First-principles data

Calculations on Ca2CuIrN in No. 123 with r²SCAN yield a wavelength at the reflectance minimum of 550 nm and a minimum reflectance of the dip of 51 %. With r²SCAN, we obtain for IrZn2Zr3 in No. 164 a wavelength at the reflectance minimum of 410 nm and a minimum reflectance of the dip of 41 %. With r²SCAN, we obtain for RuIr3O8 in Immm a wavelength at the reflectance minimum of 500 nm and a minimum reflectance of the dip of 13 %. With r²SCAN, we obtain for La3Mg4Pd4 in Immm a wavelength at the reflectance minimum of 410 nm and a minimum reflectance of the dip of 46 %. Calculations on AgCaGe2Mg in No. 119 with r²SCAN yield a wavelength at the reflectance minimum of 400 nm and a minimum reflectance of the dip of 39 %. Calculations on AgCu4Sr in No. 216 with r²SCAN yield a wavelength at the reflectance minimum of 500 nm and a minimum reflectance of the dip of 53 %. With r²SCAN, we obtain for Ge3SSe2 in No. 12 a wavelength at the reflectance minimum of 400 nm and a minimum reflectance of the dip of 65 %. With r²SCAN, we obtain for AuIn5Y in No. 123 a wavelength at the reflectance minimum of 460 nm and a minimum reflectance of the dip of 64 %. With r²SCAN, we obtain for Mg2AuZn6 in C2/m a wavelength at the reflectance minimum of 520 nm and a minimum reflectance of the dip of 66 %. With r²SCAN, we obtain for Ca2P3Pd7Zn in No. 119 a wavelength at the reflectance minimum of 620 nm and a minimum reflectance of the dip of 47 %. Calculations on Ti5Ga in P-62m with r²SCAN yield a wavelength at the reflectance minimum of 400 nm and a minimum reflectance of the dip of 50 %. With r²SCAN, we obtain for B2Rh2Sr in No. 139 a wavelength at the reflectance minimum of 700 nm and a minimum reflectance of the dip of 35 %. Calculations on CuHf6Te2 in No. 189 with r²SCAN yield a wavelength at the reflectance minimum of 410 nm and a minimum reflectance of the dip of 44 %. Calculations on AuGa3Ge2Sr3 in No. 189 with r²SCAN yield a wavelength at the reflectance minimum of 420 nm and a minimum reflectance of the dip of 52 %. Calculations on Cu3Sc2Y in No. 123 with r²SCAN yield a wavelength at the reflectance minimum of 450 nm and a minimum reflectance of the dip of 30 %. Calculations on AgAuSe4Sn2 in No. 42 with r2SCAN+rVV10 yield a wavelength at the reflectance minimum of 470 nm and a minimum reflectance of the dip of 29 %.